Computed values

When HfTiCoIr (F-43m) is calculated with r2SCAN, the E above hull is 30 meV/atom, the E_coh per atom is 6.43 eV atom⁻¹, the N(EF) is 0.57 per eV per atom, the bare Sommerfeld coefficient is 5.40 mJ/(mol K²), the mass per unit volume is 12.71 g/cc and the formation energy per atom including spin-orbit coupling is -0.716 eV atom⁻¹. We ran r2SCAN on Nb3V8Zr (P3m1) and found that its E above hull is 23 meV/atom, its E_coh per atom is 5.22 eV atom⁻¹, its N(EF) is 1.27 per eV per atom, its bare Sommerfeld coefficient is 36.0 mJ/(mol K²) and its mass per unit volume is 6.99 g/cc. We ran r2SCAN on Hf5MnFe4 (P4/mmm) and found that its E above hull is 77 meV/atom, its E_coh per atom is 5.48 eV atom⁻¹, its N(EF) is 0.55 per eV per atom, its bare Sommerfeld coefficient is 12.9 mJ/(mol K²), its mass per unit volume is 12.31 g/cc and its formation energy per atom including spin-orbit coupling is -0.119 eV atom⁻¹. When MoN4W3 (Pmn21) is calculated with PBEsol+DMFT, the linear specific heat coefficient γ is 9.264 mJ/(mol K²). When AuBaBiSr (F-43m) is calculated with PET-OMAD-S (machine-learned potential), the softest optical mode frequency at q = 0 (negative if unstable) is 33.91 1/cm, the directionally averaged linear coefficient of thermal expansion (CTE) at 300 K is 25.15 10⁻⁶/K, the Grüneisen γ(300 K) is 2.134, the heat capacity at constant pressure (300 K) is 103.52 J/(mol K) and the standard entropy at 298.15 K is 227.64 J/(mol K). We ran PBEsol+DMFT on IrRh7 (Fm-3m) and found that its linear specific heat coefficient γ is 28.600 mJ/(mol K²). We ran r2SCAN on AuMg4Pd5 (P4/mmm) and found that its E above hull is 39 meV/atom, its E_coh per atom is 3.70 eV atom⁻¹, its N(EF) is 0.29 per eV per atom, its bare Sommerfeld coefficient is 6.8 mJ/(mol K²), its mass per unit volume is 8.69 g/cc and its formation energy per atom including spin-orbit coupling is -0.616 eV atom⁻¹. We ran r2SCAN on CuGa2Rh4Sc (P4/mmm) and found that its E above hull is 0.0 meV/atom, its E_coh per atom is 5.17 eV atom⁻¹, its N(EF) is 0.37 per eV per atom, its bare Sommerfeld coefficient is 6.88 mJ/(mol K²) and its mass per unit volume is 9.86 g/cc. We ran PET-MAD, harmonic, on a structure that the potential relaxed and DFT didn't on Ba2GaSe3 (P21/m) and found that its upper edge divided by lower edge of the lowest-frequency gap in the phonon spectrum computed with a machine-learning force field (1 without a gap) is 1.03, its ZPE (MLIP) is 21.1 meV/atom and its MLIP vibrational entropy S_vib at 298 K is 263.4 J/(mol K). We ran r2SCAN+U on HfMnO4 (P2/c) and found that its vibrational entropy at 50 K is 6.0 J/(mol K), its vibrational entropy at 100 K is 22.8 J/(mol K), its vibrational entropy at 200 K is 63.6 J/(mol K), its vibrational entropy at 298 K is 101.4 J/(mol K), its vibrational entropy at 600 K is 188.4 J/(mol K) and its vibrational entropy at 1000 K is 260.4 J/(mol K). We ran r2SCAN on Al12MgZn3 (P4/mmm) and found that its E above hull is 71 meV/atom, its E_coh per atom is 3.04 eV atom⁻¹, its N(EF) is 0.38 per eV per atom, its bare Sommerfeld coefficient is 14.4 mJ/(mol K²) and its mass per unit volume is 3.51 g/cc. When IrOs11Si12 (P3) is calculated with r2SCAN, quasi-harmonic to first order, at constant pressure, with the electrons' part, if any, the r2SCAN-calculated heat capacity Cp at 300 K is 526 J/(mol K).